Computed values

Q: What does DFT-r2SCAN give for Zr₄FePt (I422)?
A: The width of hyperbolic range is 0.00 eV and the mean interband ε2 from 800 to 2500 nm is 60.

Q: What does DFT-r2SCAN give for MgNi4Zn8 (I4/mmm)?
A: The width of hyperbolic range is 0.00 eV and the mean interband ε2 from 800 to 2500 nm is 14.

Task: estimate the r2SCAN+rVV10 result for Y₂RhTe (R3m).
Answer: width of hyperbolic range 0.00 eV and mean interband ε2 from 800 to 2500 nm 8.3

Task: estimate the DFT-r2SCAN result for Ti3Mo2Pd (P4/mmm).
Answer: width of hyperbolic range 0.00 eV and mean interband ε2 from 800 to 2500 nm 58

Q: What does DFT-r2SCAN give for LaMg11In (C2/m)?
A: The width of hyperbolic range is 0.00 eV and the mean interband ε2 from 800 to 2500 nm is 61.

Task: estimate the DFT-r2SCAN result for IrPtGa₂ (P4/mmm).
Answer: width of hyperbolic range 0.00 eV and mean interband ε2 from 800 to 2500 nm 17

Task: estimate the DFT-r2SCAN result for Li₅Au₂Tl (I4/mmm).
Answer: width of hyperbolic range 0.00 eV and mean interband ε2 from 800 to 2500 nm 41

Task: estimate the DFT-r2SCAN result for Pt2Cu2Ge (R-3m).
Answer: width of hyperbolic range 0.00 eV and mean interband ε2 from 800 to 2500 nm 27

Task: estimate the DFT-r2SCAN result for Sr₂IrAu₃Ga₄ (P4̄m2).
Answer: width of hyperbolic range 0.07 eV and mean interband ε2 from 800 to 2500 nm 46

Task: estimate the DFT-r2SCAN result for Mg₂Cu₂AgZn₅ (P4/mbm).
Answer: width of hyperbolic range 0.00 eV and mean interband ε2 from 800 to 2500 nm 68

Q: What does DFT-r2SCAN give for Sr₃Pt₂Zn₉ (Immm)?
A: The width of hyperbolic range is 0.00 eV and the mean interband ε2 from 800 to 2500 nm is 46.

Task: estimate the DFT-r2SCAN result for NbV₂W₃Mo₆ (Cmmm).
Answer: width of hyperbolic range 0.00 eV and mean interband ε2 from 800 to 2500 nm 41

Q: What does DFT-r2SCAN give for TaNb3C2As2 (P3m1)?
A: The width of hyperbolic range is 0.00 eV and the mean interband ε2 from 800 to 2500 nm is 30.

Q: What does DFT-r2SCAN give for Ag2In4Ga (C2/m)?
A: The width of hyperbolic range is 0.00 eV and the mean interband ε2 from 800 to 2500 nm is 75.

Task: estimate the DFT-r2SCAN result for RhAuAl2 (Amm2).
Answer: width of hyperbolic range 0.00 eV and mean interband ε2 from 800 to 2500 nm 38

Task: estimate the DFT-r2SCAN result for Au6In5 (Cmmm).
Answer: width of hyperbolic range 0.00 eV and mean interband ε2 from 800 to 2500 nm 69